Be2F17H4Li2Lu3NNa (R3, rhombohedral)
functional: r2SCAN meta-GGA
misfit strain for the best symmetry-preserving match to GaN(0001): 2.7 %
MCIA on GaN(0001) (mismatch ≤ 2%): 219 Å²
lattice mismatch strain with GaN(0001) for the best simple match that retains symmetry: 2.7 %
lattice mismatch strain with the GaN(0001) substrate at the best simple match: 2.7 %